Computed values

crystal  symmetry  functional  mean interband ε2 from 800 to 2500 nm
monoclinic RhPt2Si  C2/m, #12  r2SCAN  41
Sc3NiIn5  P-62m  r2SCAN  32
hexagonal GaCuMg14  P-6m2, #187  r2SCAN  84
monoclinic ReNbCe2N6  P21/c, #14  r2SCAN  18
monoclinic BiLa6Se5  C2/m, #12  r2SCAN+rVV10  9.1
orthorhombic Sn2Nb4C  Pbam, #55  r2SCAN  33
orthorhombic CdLi3Si  Cmcm, #63  r2SCAN  12
Sr2Ag4SnBi3  P-4m2  r2SCAN+rVV10  19
hexagonal SnCuZr4C2  P-6m2, #187  r2SCAN  35
monoclinic Sn6PSe3S2  C2/m, #12  r2SCAN+rVV10  11
monoclinic Cu2Pd5Ti5  C2/m, #12  r2SCAN  43
La6P5F  C2/m  r2SCAN+rVV10  2.7